Simulation summary

| compound | space group | functional | result |
|---|---|---|---|
| monoclinic WTa2CN2 | #6 | DFT-r2SCAN | conventional cell volume 67.80 Å³; number of formula units Z 1; volume per atom 11.30 Å³ |
| Cs2SnGeBr3Cl3 | Pmmm | DFT-PBEsol | conventional cell volume 332.2 Å³; number of formula units Z 1; volume per atom 33.22 Å³ |
| orthorhombic InBNAs | #38 | optB88-vdW | conventional cell volume 159.7 Å³; number of formula units Z 2; volume per atom 19.97 Å³ |
| Sr3GaO | Pm-3m | r2SCAN+rVV10 | conventional cell volume 132.6 Å³; number of formula units Z 1 |
| tetragonal LiBaPdSi (lithium barium palladium silicide) | #129 | DFT-r2SCAN | conventional cell volume 227.4 Å³; number of atoms in the cell 8 |
| Ba2SrHf3O9 | Cmmm | DFT-PBEsol | conventional cell volume 424.2 Å³; number of formula units Z 2; volume per atom 14.14 Å³ |
| HfTa2C3 | I4/mmm | DFT-PBE | conventional cell volume 139.3 Å³; number of atoms in the cell 12; volume per atom 11.61 Å³ |
| cubic Ba2NaIO6 | #225 | DFT-r2SCAN | conventional cell volume 580.8 Å³; number of formula units Z 4 |
| tetragonal NiTa7 intermetallic | #123 | DFT-PBEsol | conventional cell volume 134.0 Å³; number of atoms in the cell 8 |
| LaCu2AsP | I4mm | DFT-PBEsol | conventional cell volume (10 atoms) 171.8 Å³; volume per atom 17.18 Å³ |
| LuNbN2 | P63/mmc | DFT-r2SCAN | conventional cell volume 93.20 Å³; number of atoms in the cell 8 |
| orthorhombic ZrHf2GeSe8 | #65 | SevenNet-l3i5 (machine-learned potential) | conventional cell volume 637.5 Å³; number of formula units Z 2 |
| Rb2InBiBr4Cl2 | P1 | DFT-r2SCAN | conventional cell volume 382.9 Å³; number of atoms in the cell 10 |
| orthorhombic Co3PdPtNi3 intermetallic | #69 | DFT-r2SCAN | conventional cell volume (64 atoms) 767.1 Å³; volume per atom 11.99 Å³ |
| orthorhombic Al4Zn2La2SiGe | #38 | PET-OMat-S (machine-learned potential) | conventional cell volume 397.3 Å³; number of formula units Z 2; volume per atom 19.86 Å³ |
| tetragonal Fe2PdCu intermetallic | #99 | DFT-r2SCAN | conventional cell volume 50.88 Å³; number of formula units Z 1 |